Calculated properties

Ge2 Nb1 Th1 (010) surface (Pnma) | r²SCAN+rVV10 | work function: 3.57 eV
C1 Ca1 N2 Zr2 (01-13) surface (P-3m1) | r²SCAN | work function: 2.48 eV
TaW7 (Im-3m), (211) surface, ending in 4 W over TaW3 | r²SCAN | work function: 4.31 eV
Ag1 Cu7 (100) surface (Fm-3m), top layer 4 Cu, then Cu3Ag | r²SCAN | work function: 4.50 eV
Au2 Cs1 K2, film with its surfaces parallel to the (100) planes, thickness ≈ 10 Å, indices referred to the ordered cell | N12 | work function: 1.85 eV
Tb3Tl5 (Cmcm), (111) surface, ending in Tl over Tl and Tb | r²SCAN | work function: 3.92 eV
Sr5Ge3 (I4/mcm), (001) surface, ending in Ge over 2 Sr | r²SCAN | work function: 4.09 eV
Ca1 H4 Pt1, film with its surfaces parallel to the (001) planes, thickness: approx. 10 Å, indexing: ordered cell, substitution: Br for outermost H | r²SCAN (remark: doubtful) | work function: 3.44 eV
Gd1 Mg3 (110) surface (Fm-3m), 5.1 Å thick layer | HSE06 (remark: not the ground state) | work function: 3.41 eV
Co1 Ni1 Zr1 (013) surface (Imma) | r²SCAN | work function: 3.94 eV
La5B2N6 (C2/m), (010) surface | r²SCAN | work function: 2.54 eV
Cr3Si-type Nb3Rh (100) surface, top layer Nb, then Nb2Rh | r²SCAN | work function: 3.84 eV
Li2 Na1 O12 Ru6 (10-10) surface (P-6), top layer O, then O and Li | r²SCAN | work function: 5.07 eV
Nb3O (R-3c), (11-23) surface | r²SCAN | work function: 4.13 eV
B6 Ga1 Ta2 Zr2 (010) surface (Cmmm) | r²SCAN | work function: 4.31 eV
Mo2BeB (Amm2), (010) surface | r²SCAN | work function: 4.09 eV
Y2Ni2Sn, (010) film, about 11 Å thick, with Pd for the outermost Ni | r²SCAN | work function: 3.78 eV
TmScIn (P63/mmc), (10-13) surface | r²SCAN | work function: 3.41 eV
In1 Pd6 Ti1 (101) surface (P4/mmm), top layer 1.5 Pd (out of 2 Pd), then TiPd | r²SCAN | work function: 4.34 eV
Ag5Al2 (I4/mmm), (110) surface, 6.5 Å film | HSEsol | work function: 4.35 eV
Au2 Ga1 Zr1 (110) surface (Fm-3m), 4.6 Å thick layer | r²SCAN+SOC | work function: 4.34 eV
Nb2V3Si4 (P21/c), (30-2) surface | r²SCAN | work function: 4.31 eV
P1 Se1 Ti1, film with its surfaces parallel to the (001) planes, thickness: approx. 12 Å, indexing: ordered cell, substitution: Te for outermost Se | LDA | work function: 5.03 eV
Co3 Fe1 Y2 (10-10) surface (P63/mmc), 4.4 Å thick layer | GGA-PBEsol | work function: 2.91 eV
Cu2 Ge1 Ni2 Zn3 (211) surface (Pn-3m), nonmagnetic calculation | r²SCAN | work function: 4.55 eV
Mg2NiAg (Fm-3m), (110) surface, 8.9 Å film | GGA-PBEsol | work function: 3.99 eV
Al1 Fe6 Sn1 (201) surface (P4/mmm) | r²SCAN | work function: 4.25 eV
Hf3AuN (Cmcm), (010) surface | r²SCAN | work function: 4.72 eV
Y2Cr2CSi2 (C2/m), (100) surface, 8.5 Å film | optPBE-vdW | work function: 3.82 eV
Ag2 Cu1 Se4 Sn1 (100) surface (I-4), 14.7 Å thick layer | HSE06 | work function: 5.43 eV
C3 Cr2 Y2 (001) surface (C2/m), top layer Y, then C | r²SCAN | work function: 2.68 eV
SrNi4Sn2, (101) film, about 8 Å thick, with Cu for the outermost Ni | HSE06 | work function: 3.58 eV